Formula	Symmetry	expt.	Theory	Remark	Result
AgAu6Zn4	I-42m	-	r2SCAN	-	E_above_hull 93 meV per atom; cohesive energy of the solid 2.76 eV/atom; N(EF) 0.24 per eV per atom; bare linear specific-heat coefficient γb 6.3 mJ/(mol K²); calculated density 13.45 g/cc; energy of formation including the spin-orbit interaction -0.097 eV/atom
Sc₇Au₂Se₂	Imm2	-	r2SCAN	-	E_above_hull 32 meV per atom; cohesive energy of the solid 4.67 eV/atom; N(EF) 0.69 per eV per atom; bare linear specific-heat coefficient γb 17.9 mJ/(mol K²); calculated density 6.15 g/cc; energy of formation including the spin-orbit interaction -1.048 eV/atom
EuFe₂Al₈	Pbam	-	r2SCAN	-	E_above_hull 0.0 meV per atom; cohesive energy of the solid 3.98 eV/atom; N(EF) 0.38 per eV per atom; bare linear specific-heat coefficient γb 9.9 mJ/(mol K²); calculated density 4.41 g/cc
HfPtAl	P6̄2m	-	r2SCAN	-	E_above_hull 9 meV per atom; cohesive energy of the solid 6.32 eV/atom; N(EF) 0.65 per eV per atom; bare linear specific-heat coefficient γb 4.62 mJ/(mol K²); calculated density 12.75 g/cc; energy of formation including the spin-orbit interaction -1.118 eV/atom
TiRuSn	Pnma	-	r2SCAN	-	E_above_hull 153 meV per atom; cohesive energy of the solid 5.15 eV/atom; N(EF) 0.43 per eV per atom; bare linear specific-heat coefficient γb 3.00 mJ/(mol K²); calculated density 8.87 g/cc; energy of formation including the spin-orbit interaction -0.405 eV/atom
PdIrBr6	C2/m	-	r²SCAN+rVV10	-	E_above_hull 71 meV per atom; cohesive energy of the solid 2.92 eV/atom; N(EF) 0.58 per eV per atom; bare linear specific-heat coefficient γb 10.88 mJ/(mol K²); calculated density 6.04 g/cc; energy of formation including the spin-orbit interaction -0.308 eV/atom
Y₂Al₃Si	Pmm2	-	r2SCAN	-	E_above_hull 44 meV per atom; cohesive energy of the solid 4.53 eV/atom; N(EF) 0.37 per eV per atom; bare linear specific-heat coefficient γb 5.22 mJ/(mol K²); calculated density 3.77 g/cc
Ta₂MnRu	Fm3̄m	-	r2SCAN	-	E_above_hull 63 meV per atom; cohesive energy of the solid 6.58 eV/atom; N(EF) 0.71 per eV per atom; bare linear specific-heat coefficient γb 6.68 mJ/(mol K²); calculated density 14.39 g/cc; energy of formation including the spin-orbit interaction -0.238 eV/atom
HgPo	Fm-3m	density = 11.1 g/cm³ (halite type)	r²SCAN+rVV10	-	E_above_hull 56 meV per atom; cohesive energy of the solid 1.58 eV/atom; N(EF) 0.60 per eV per atom; bare linear specific-heat coefficient γb 2.82 mJ/(mol K²); calculated density 11.41 g/cc; energy of formation including the spin-orbit interaction -0.031 eV/atom
CuGaSn	F4̄3m	-	r2SCAN	-	E_above_hull 81 meV per atom; cohesive energy of the solid 3.33 eV/atom; N(EF) 0.33 per eV per atom; bare linear specific-heat coefficient γb 2.31 mJ/(mol K²); calculated density 7.39 g/cc; energy of formation including the spin-orbit interaction 0.005 eV/atom
La3PbC	Pm-3m	-	r2SCAN	-	E_above_hull 0.0 meV per atom; cohesive energy of the solid 5.03 eV/atom; N(EF) 0.49 per eV per atom; bare linear specific-heat coefficient γb 5.80 mJ/(mol K²); calculated density 7.34 g/cc; energy of formation including the spin-orbit interaction -0.588 eV/atom
Mg₄PdGa	C2/c	-	r2SCAN	-	E_above_hull 63 meV per atom; cohesive energy of the solid 2.60 eV/atom; N(EF) 0.35 per eV per atom; bare linear specific-heat coefficient γb 4.98 mJ/(mol K²); calculated density 3.73 g/cc
Ba₂Zn₃Bi₄	Cmce	-	r²SCAN+rVV10	-	E_above_hull 53 meV per atom; cohesive energy of the solid 2.69 eV/atom; N(EF) 0.30 per eV per atom; bare linear specific-heat coefficient γb 6.39 mJ/(mol K²); calculated density 8.39 g/cc; energy of formation including the spin-orbit interaction -0.504 eV/atom
Ba₂SrZn₂Ga₂	R3̄m	-	r²SCAN+rVV10	-	E_above_hull 24 meV per atom; cohesive energy of the solid 2.62 eV/atom; N(EF) 0.53 per eV per atom; bare linear specific-heat coefficient γb 8.75 mJ/(mol K²); calculated density 4.67 g/cc
Fe3Zn	Cmmm	-	r2SCAN	-	E_above_hull 10 meV per atom; cohesive energy of the solid 3.87 eV/atom; N(EF) 0.36 per eV per atom; bare linear specific-heat coefficient γb 3.40 mJ/(mol K²); calculated density 7.93 g/cc
Er₅Pt₃	P6₃/mcm	-	r2SCAN	4f levels left out	E_above_hull 33 meV per atom; N(EF) 0.81 per eV per atom; bare linear specific-heat coefficient γb 15.28 mJ/(mol K²); calculated density 12.97 g/cc; energy of formation including the spin-orbit interaction -1.132 eV/atom
Sr₃Pd₂Sn₃	Cmcm	-	r2SCAN	-	E_above_hull 45 meV per atom; cohesive energy of the solid 3.68 eV/atom; N(EF) 0.75 per eV per atom; bare linear specific-heat coefficient γb 14.16 mJ/(mol K²); calculated density 6.27 g/cc; energy of formation including the spin-orbit interaction -0.760 eV/atom
NiGeP3	Cc	-	r2SCAN	-	E_above_hull 56 meV per atom; cohesive energy of the solid 3.95 eV/atom; N(EF) 0.31 per eV per atom; bare linear specific-heat coefficient γb 3.70 mJ/(mol K²); calculated density 4.66 g/cc
EuRh₃B₂	P6/mmm	-	r2SCAN	-	E_above_hull 0.0 meV per atom; cohesive energy of the solid 5.82 eV/atom; N(EF) 0.42 per eV per atom; bare linear specific-heat coefficient γb 6.00 mJ/(mol K²); calculated density 10.04 g/cc
Ca₄Rh	Cmce	-	r²SCAN+rVV10	-	E_above_hull 37 meV per atom; cohesive energy of the solid 3.13 eV/atom; N(EF) 0.61 per eV per atom; bare linear specific-heat coefficient γb 7.25 mJ/(mol K²); calculated density 2.49 g/cc
SrRhPtGe₂	P4/nmm	-	r2SCAN	-	E_above_hull 6 meV per atom; cohesive energy of the solid 4.98 eV/atom; N(EF) 0.39 per eV per atom; bare linear specific-heat coefficient γb 4.65 mJ/(mol K²); calculated density 9.20 g/cc; energy of formation including the spin-orbit interaction -0.838 eV/atom
ScPt₂Ga	Cmcm	-	r2SCAN	-	E_above_hull 13 meV per atom; cohesive energy of the solid 5.66 eV/atom; N(EF) 0.47 per eV per atom; bare linear specific-heat coefficient γb 4.44 mJ/(mol K²); calculated density 12.66 g/cc; energy of formation including the spin-orbit interaction -1.070 eV/atom
Zn₈Al	I4/mmm	-	r2SCAN	-	E_above_hull 46 meV per atom; cohesive energy of the solid 1.66 eV/atom; N(EF) 0.24 per eV per atom; bare linear specific-heat coefficient γb 5.13 mJ/(mol K²); calculated density 6.77 g/cc
HfTi2Ru3	P4/mmm	-	r2SCAN	-	E_above_hull 27 meV per atom; cohesive energy of the solid 6.59 eV/atom; N(EF) 0.22 per eV per atom; bare linear specific-heat coefficient γb 3.06 mJ/(mol K²); calculated density 10.49 g/cc; energy of formation including the spin-orbit interaction -0.823 eV/atom